We ran HSEsol on CdZnP4 in Pc and found that its energy of formation is -0.21 eV per atom.